DFT results

We ran HSE06 + SOC on electrons in ecandrewsite (ZnTiO3) and found that its S at carrier concentration 1e+18 cm⁻³ and T = 300 K is -799 uV/K, its S at carrier concentration 1e+19 cm⁻³ and T = 300 K is -600 uV/K, its S at carrier concentration 1e+20 cm⁻³ and T = 300 K is -402 uV/K and its S at carrier concentration 1e+21 cm⁻³ and T = 300 K is -205 uV/K.

When holes in TiGe2O6 (space group C2/c) is calculated with HSE06 + SOC, the S at carrier concentration 1e+18 cm⁻³ and T = 300 K is 706 uV/K, the S at carrier concentration 1e+19 cm⁻³ and T = 300 K is 508 uV/K, the S at carrier concentration 1e+20 cm⁻³ and T = 300 K is 312 uV/K and the S at carrier concentration 1e+21 cm⁻³ and T = 300 K is 132 uV/K.

We ran r2SCAN + SOC on holes in La3AlS6 (space group Cmc21) and found that its S at carrier concentration 1e+18 cm⁻³ and T = 300 K is 576 uV/K, its S at carrier concentration 1e+19 cm⁻³ and T = 300 K is 379 uV/K, its S at carrier concentration 1e+20 cm⁻³ and T = 300 K is 191 uV/K and its S at carrier concentration 1e+21 cm⁻³ and T = 300 K is 40 uV/K.

We ran r2SCAN + SOC on electrons in Ga3AlN4 (space group Cm) and found that its S at carrier concentration 1e+18 cm⁻³ and T = 300 K is -301 uV/K, its S at carrier concentration 1e+19 cm⁻³ and T = 300 K is -126 uV/K and its S at carrier concentration 1e+20 cm⁻³ and T = 300 K is -33 uV/K.

We ran HSE06 + SOC on electrons in Hg3BeTe4 (space group I-42m) and found that its S at carrier concentration 1e+18 cm⁻³ and T = 300 K is -151 uV/K and its S at carrier concentration 1e+19 cm⁻³ and T = 300 K is -48 uV/K.

When electrons in Tl2Sr(SeO4)2 (space group R-3m) is calculated with r2SCAN + SOC, the S at carrier concentration 1e+18 cm⁻³ and T = 300 K is -486 uV/K, the S at carrier concentration 1e+19 cm⁻³ and T = 300 K is -291 uV/K, the S at carrier concentration 1e+20 cm⁻³ and T = 300 K is -117 uV/K and the S at carrier concentration 1e+21 cm⁻³ and T = 300 K is -44 uV/K.

When holes in SnP2S6 (space group R3) is calculated with HSE06 + SOC, the S at carrier concentration 1e+18 cm⁻³ and T = 300 K is 646 uV/K, the S at carrier concentration 1e+19 cm⁻³ and T = 300 K is 448 uV/K, the S at carrier concentration 1e+20 cm⁻³ and T = 300 K is 252 uV/K and the S at carrier concentration 1e+21 cm⁻³ and T = 300 K is 95 uV/K.

When electrons in Cu2ZnSnTe3Se (space group Cm) is calculated with HSE06 + SOC, the S at carrier concentration 1e+18 cm⁻³ and T = 300 K is -299 uV/K, the S at carrier concentration 1e+19 cm⁻³ and T = 300 K is -127 uV/K and the S at carrier concentration 1e+20 cm⁻³ and T = 300 K is -51 uV/K.